Calculations on Bi2Te3 (space group R-3m, no. 166) with PET-MAD-S 1.6+D3(BJ) (machine-learned potential) yield a cell volume V (hexagonal axes, Z = 3) of 525.1 Å³.
With LDA, we obtain for Cd2SiO4 (space group Fddd) a cell volume V of 672.0 Å³ and a number of formula units Z of 8.
With WC, we obtain for AuBa2O4 (space group I4/mmm, no. 139) a cell volume V of 227.3 Å³ and a number of atoms in the cell of 14.
With r²SCAN, we obtain for K2Y4(CN2)7 (space group C2/m) a cell volume V of 738.2 Å³ and a number of formula units Z of 2.
Calculations on Bi2AgCuO4 (space group C2/m, no. 12) with PBEsol yield a cell volume V of 274.7 Å³ and a number of formula units Z of 2.
Calculations on tetragonal HfO2 with HSE06 yield a cell volume V (Z = 2) of 66.30 Å³.
Calculations on Ba4SrO5 (space group I4/mmm) with WC yield a cell volume V of 400.6 Å³ and a number of formula units Z of 2.
With HSE06+D3, we obtain for CaGe2As2 (space group R-3m, no. 166) a cell volume V (hexagonal axes) of 317.7 Å³, a number of atoms in the cell of 15 and a volume per atom of 21.18 Å³.
With PBE, we obtain for Hg2SSe (space group R-3m) a cell volume V (hexagonal axes) of 276.8 Å³, a number of atoms in the cell of 12 and a volume per atom of 23.07 Å³.
Calculations on Heusler Co2HfSn (space group Fm-3m) with r²SCAN yield a cell volume V of 240.8 Å³, a number of atoms in the cell of 16 and a volume per atom of 15.05 Å³.
Calculations on C40 CrSi2 (space group P6222) with SCAN+rVV10 yield a cell volume V of 103.8 Å³ and a number of formula units Z of 3.
With PET-OMat-S (machine-learned potential), we obtain for Ag3CrTe4 (space group P-43m, no. 215) a cell volume V of 280.8 Å³, a number of formula units Z of 1 and a volume per atom of 35.10 Å³.
Calculations on ZnMgSe2 (space group I-42d, no. 122) with r²SCAN yield a cell volume V of 391.8 Å³ and a number of formula units Z of 4.
Calculations on Sn5BiSe6 (space group P21/m, no. 11) with optB86b-vdW yield a cell volume V of 647.3 Å³, a number of atoms in the cell of 24 and a volume per atom of 26.97 Å³.
Calculations on RuV10 (space group C2/m, no. 12) with PBEsol yield a cell volume V (22 atoms) of 284.0 Å³.
Calculations on ReSSe (space group R3m, no. 160) with PBE+D3(BJ) yield a cell volume V (hexagonal axes) of 160.9 Å³, a number of atoms in the cell of 9 and a volume per atom of 17.88 Å³.